C10H14CuO4 (space group P21/c) | DFT-HSE06 | magnitude of the largest Cu magnetic moment within atomic spheres: 0.73 Bohr magnetons
Fe2Pt (space group P-3m1), at 5 GPa | r2SCAN-L | net magnetic moment μ: 2.09 Bohr magnetons per atom